[DFT-r2SCAN] monoclinic Ni4B3, neutral vacant B site (VB), Wyckoff position 4e at (0, 0.92, 0.25), B-rich limit: unrelaxed formation energy = 0.85 eV, change of net moment = 0.0 μB
[DFT-r2SCAN] monoclinic Sr3Ir2Sn4 in C2/m, No. 12: plasma frequency = 2.79 eV, rms Fermi velocity = 3.87 ×10⁵ m/s, resistivity times mean free path = 26.9 ×10⁻¹⁶ Ω m², lowest plasma frequency = 2.14 eV, highest plasma frequency = 3.32 eV, resistivity times mean free path along best axis = 21.7 ×10⁻¹⁶ Ω m²
[DFT-r2SCAN] orthorhombic V12Ga3As in Pmmm, No. 47: mean Bader charge (V) = 0.42 e, mean Bader charge (Ga) = -1.18 e, mean Bader charge (As) = -1.51 e
[DFT-r2SCAN] Ba4La2Cu7O15 in Cmmm: formation energy = -1.95 eV per atom